Computed values

Formula & Theory & Remark & Result \\
\hline
glassy calcium aluminum silicon oxide (Ca$_{0.4}$Al$_{0.38}$Si$_{0.22}$O$_{1.41}$) & r2SCAN+rVV10 & a learned potential made the glass; this method failed its lab check; its conductivities tend to be low & thermal conductivity at 100 K from Allen-Feldman theory 0.494 W/mK; thermal conductivity at 150 K from Allen-Feldman theory 0.685 W/mK; thermal conductivity at 200 K from Allen-Feldman theory 0.809 W/mK; thermal conductivity at 250 K from Allen-Feldman theory 0.893 W/mK; thermal conductivity at 400 K from Allen-Feldman theory 1.03 W/mK; thermal conductivity at 500 K from Allen-Feldman theory 1.07 W/mK \\
glassy Si-B-Zr-O (cation ratio Si:B:Zr = 77:12:11) & r2SCAN+rVV10 & a learned potential made the glass; this method failed its lab check; its conductivities tend to be low & thermal conductivity at 100 K from Allen-Feldman theory 0.437 W/mK; thermal conductivity at 150 K from Allen-Feldman theory 0.586 W/mK; thermal conductivity at 200 K from Allen-Feldman theory 0.689 W/mK; thermal conductivity at 250 K from Allen-Feldman theory 0.763 W/mK; thermal conductivity at 400 K from Allen-Feldman theory 0.897 W/mK; thermal conductivity at 500 K from Allen-Feldman theory 0.948 W/mK \\
amorphous Si68Zn32 oxide & r2SCAN+rVV10 & a learned potential made the glass; this method failed its lab check; its conductivities tend to be low & thermal conductivity at 600 K from Allen-Feldman theory 0.845 W/mK \\
amorphous Ge48S37Se15 & r2SCAN+rVV10 & a learned potential made the glass; this method failed its lab check; its conductivities tend to be low & thermal conductivity at 600 K from Allen-Feldman theory 0.237 W/mK \\